We ran r2SCAN on Ca3MgN2Sb2Zn2 (Pm, No. 6) (on the lattice of Ca3MgZn2N2As2) and found that its 589 nm reflectivity is 34.35 %, its real refractive index (589 nm) is 3.792, its extinction coefficient at 589 nm is 0.374, its real refractive index (193 nm) is 1.497 and its extinction coefficient at 193 nm is 1.929.

We ran r2SCAN on CuInTe2 (copper indium telluride) (Pmn2_1, No. 31) (-3% biaxial strain in the (001) plane) and found that its E_strained − E_unstrained is 10.57 meV atom⁻¹ and its half-trace of the in-plane stress tensor (compression negative) is -1.913 GPa.

We ran r²SCAN+U+rVV10 on Cl6CrKMn (P-31c, No. 163) and found that its volume per atom is 26.2 Å3/atom.

We ran r2SCAN on HgWO4 (mercury tungstate) (C2/c, No. 15) (remark: doubtful: two programs disagree under PBEsol) and found that its total (electronic + ionic) dielectric constant is 12.2.

We ran r2SCAN on Mg2Pd8Si (Immm, No. 71) and found that its real part of the relative permittivity at 633 nm is -7.4 and its dielectric loss factor ε″ at 633 nm wavelength is 21.

When Ca2In (P6_3/mmc, No. 194) is calculated with r2SCAN, the volume-specific absorption cross-section σ_abs/V of a small sphere in H₂O (400–700 nm) is 34 μm²/μm³ and the volume-specific absorption cross-section σ_abs/V of a small sphere in H₂O (700–1350 nm) is 5.4 μm²/μm³.

We ran r2SCAN on the (113) surface of VWMn2Fe2AlSi (P-4m2) (no spin) and found that its workfunction is 4.39 eV.

We ran HSE06 on the (110) surface plane of Rb2Se3 (Cmc2_1, No. 36) (outermost layer Rb, subsurface Se and Se, from the bulk band edges) and found that its CBM depth below vacuum is 2.87 eV.

We ran r2SCAN on RhRu3Si4Y2 (P-4m2, No. 115) and found that its formation energy from the elements is -1.04 eV/atom.

When Br4Cs2I2U (I4/mmm, No. 139) is calculated with r²SCAN+U shifted to the HSE06 gap, the no(589 nm) is 1.85 and the nc(589 nm) is 1.87.

When AgBaO8Se2 (P-1, No. 2) is calculated with HSE06, the electronic contribution to the dielectric constant is 3.48, the index of refraction (n) is 1.87, the Δn is 0.284, the R (below Eg) is 0.091 and the electronic polarizability is 19.1 Å³ per formula unit.

We ran r²SCAN+rVV10 on NbTe3 (Cmcm, No. 63) and found that its volume-specific absorption cross-section σ_abs/V of a small sphere in H₂O (400–700 nm) is 9.0 μm²/μm³ and its volume-specific absorption cross-section σ_abs/V of a small sphere in H₂O (700–1350 nm) is 6.1 μm²/μm³.

We ran r2SCAN on YZnSi (P63/mmc) and found that its unscreened plasma energy of the conduction electrons is 3.71 eV, its smallest eigenvalue of the unscreened plasma frequency tensor is 2.59 eV, its ħω of the lowest plasmon is 14.90 eV, its total solar absorptance of an opaque surface is 52 %, its daylight transmittance of a 10 nm film is 27 % and its width of the energy range where the principal components of Re ε differ in sign is 0.00 eV.

When O3Sr (Aea2, No. 41) is calculated with GW (G0W0 from r²SCAN), the calculated smallest direct gap is 5.84 eV, the quasiparticle renormalization factor Z at the VBM is 0.78, the Z_CBM is 0.82, the calculated energy gap including spin-orbit interaction is 5.84 eV and the calculated SOC-corrected minimum direct gap is 5.84 eV.

We ran Boltzmann equation in r²SCAN+U on Cu11O26V6 (P-1, No. 2) (remark: without scattering by spins) and found that its κL,max/κL,min at 300 K from the r²SCAN+U phonon BTE is 1.76, its lattice thermal conductivity κl along the lowest-conductivity direction, calculated with r²SCAN+U at 300 K is 1.54 W m-1 K-1 and its directionally averaged κL at 300 K (BTE, r2SCAN+U) is 2.07 W m-1 K-1.

We ran r2SCAN on Y2ZrAl (Imm2) and found that its wavelength of the reflectance dip is 650 nm and its dip reflectance is 53 %.

We ran r²SCAN+rVV10 on the (001) surface plane of C8H4ClN2OTl (P2_1/c, No. 14) (outermost layer half a plane of H, subsurface Cl, from the bulk band edges) and found that its surface ionisation energy is 5.80 eV.

When full-Heusler HfNi2Sn is calculated with r2SCAN, the mean Ni on-site force constant is 58 N/m, the mean Hf on-site force constant is 174 N/m and the mean Sn on-site force constant is 163 N/m.

We ran r²SCAN+rVV10 with HSE06 band edges on Pnma Ni2Si(100)/Cmce Ta3I7(001) (remark: this method failed a lab check: a barrier's change between two metals on one substrate) and found that its n-type Schottky barrier is 0.435 eV and its p-type Schottky barrier is 0.808 eV.

When crystalline Zr3TaN4 on amorphous Al2O3 with 2 O/nm² between them is calculated with r²SCAN with HSE06 band edges (remark: a learned potential made the glass; doubtful), the p-type Schottky barrier is 4.301 eV.

We ran r2SCAN on Pt2HfO6 (P-31m) and found that its volume per atom is 11.4 Å3/atom.

When AlCdRh4TiZn (P4/mmm, No. 123) (3 + 3 superlattice) is calculated with r2SCAN, the volume per atom is 14.3 Å3/atom.

We ran r²SCAN+rVV10 on TeS2 (tellurium disulfide) (Pbcn, No. 60) (remark: elastically unstable) and found that its second-order elastic constant C11 is 21.5 GPa, its second-order elastic constant C12 is 11.2 GPa, its second-order elastic constant C13 is 12.2 GPa, its second-order elastic constant C22 is 24.5 GPa, its second-order elastic constant C23 is 8.8 GPa and its second-order elastic constant C33 is 87.8 GPa.

We ran PBEsol on Sc2TaNbO8 (Pnc2) (at 4 GPa) (remark: doubtful) and found that its directional harmonic mean hole mass ⟨1/mh*⟩⁻¹ is 0.880 m₀.